DFT results

| crystal | space group | theory | result |
|---|---|---|---|
| SrHgO2 | R-3m | SevenNet-l3i5 (machine-learned potential) | volume of the conventional unit cell (hexagonal axes, Z = 3) 253.5 Å³ |
| RbPaSe3 | Pm-3m | r²SCAN | volume of the conventional unit cell (Z = 1) 165.9 Å³ |
| CoPO4·H2O | P-1 | r2SCAN+U | volume of the conventional unit cell 164.0 Å³; number of atoms in the cell 18; volume per atom 9.110 Å³ |
| InAl2Ga3Se5S | Cm | rev-vdW-DF2 | volume of the conventional unit cell 605.3 Å³; number of atoms in the cell 24 |
| WMo | Cmmm | LDA | volume of the conventional unit cell (4 atoms) 60.70 Å³ |
| C15 GdMg2 | - | r²SCAN | volume of the conventional unit cell (24 atoms) 639.4 Å³; volume per atom 26.64 Å³ |
| Na3CuO2 | Ibam | GGA-PBEsol | volume of the conventional unit cell 326.5 Å³; number of formula units Z 4 |
| nickel(II) niobate (NiNb2O6) | P-31m | r2SCAN+U | volume of the conventional unit cell 102.1 Å³; number of formula units Z 1 |
| AsB3O6 | C2 | GGA-PBEsol | volume of the conventional unit cell (Z = 2) 218.4 Å³; volume per atom 10.92 Å³ |
| Sr2La2O2S3 | C2/m | LDA | volume of the conventional unit cell 429.8 Å³; number of atoms in the cell 18 |
| Tl3InAs2 | P-1 | r2SCAN+rVV10 | volume of the conventional unit cell (Z = 2) 346.1 Å³ |
| InGa3N3As | R3m | r²SCAN | volume of the conventional unit cell (hexagonal axes, Z = 3) 361.8 Å³; volume per atom 15.07 Å³ |
| MgZnCo2F10 | C2 | GGA-PBEsol | volume of the conventional unit cell (28 atoms) 337.9 Å³ |
| Lu2ZrO5 | Cmcm | HSEsol | volume of the conventional unit cell 469.1 Å³; number of formula units Z 4; volume per atom 14.66 Å³ |
| Sn2CP4 | Aea2 | r²SCAN | volume of the conventional unit cell 723.8 Å³; number of formula units Z 4; volume per atom 25.85 Å³ |
| GeSn3O8 | Cmmm | PET-OMAD-S (machine-learned potential) | volume of the conventional unit cell 275.0 Å³; number of formula units Z 2 |
| LuScF6 | Fm-3m | r²SCAN | volume of the conventional unit cell 570.9 Å³; number of atoms in the cell 32; volume per atom 17.84 Å³ |
| silver orthovanadate (Ag3VO4) | C2/c | optB88-vdW | volume of the conventional unit cell (Z = 4) 470.7 Å³; volume per atom 14.71 Å³ |
| Fe3Co2Ni | P-3m1 | GGA-PBEsol | volume of the conventional unit cell (6 atoms) 65.85 Å³; volume per atom 10.97 Å³ |
| CsRbOsO4 | I-4 | SCAN+rVV10 | volume of the conventional unit cell (14 atoms) 363.2 Å³; volume per atom 25.95 Å³ |
| Ti8SnBi2 | C2/m | r²SCAN | volume of the conventional unit cell 416.7 Å³; number of formula units Z 2 |
| CdCu2SnTe3Se | Cm | GGA-PBEsol | volume of the conventional unit cell (16 atoms) 447.9 Å³ |
| NbV3O10 | P-4m2 | r2SCAN+rVV10 | volume of the conventional unit cell (14 atoms) 179.2 Å³; volume per atom 12.80 Å³ |
| ZnNbPt2 | P4/mmm | PET-OMAD-S (machine-learned potential) | volume of the conventional unit cell 59.73 Å³; number of formula units Z 1; volume per atom 14.93 Å³ |
| LaTi2O5 | Pmmn | r2SCAN+U | volume of the conventional unit cell (Z = 2) 215.8 Å³ |
| Sr2CoH6 | Fm-3m | SevenNet-l3i5 (machine-learned potential) | volume of the conventional unit cell (Z = 4) 417.0 Å³ |
| hexagonal Ni2In | P63/mmc | GGA-PBE | volume of the conventional unit cell 84.98 Å³; number of formula units Z 2 |
| Fe3GaCd2 | P4/mmm | SevenNet-l3i5 (machine-learned potential) | volume of the conventional unit cell 87.88 Å³; number of atoms in the cell 6 |
| KCaCrF6 | R3 | r2SCAN+U | volume of the conventional unit cell (hexagonal axes, 27 atoms) 425.0 Å³ |
| La3SnC | Pm-3m | r²SCAN | volume of the conventional unit cell 142.4 Å³; number of formula units Z 1; volume per atom 28.48 Å³ |
| In8SnPb | C2/m | LDA | volume of the conventional unit cell (20 atoms) 508.1 Å³; volume per atom 25.40 Å³ |
| BiGeTe2 | R-3m | GGA-PBEsol | volume of the conventional unit cell (hexagonal axes) 343.4 Å³; number of atoms in the cell 12 |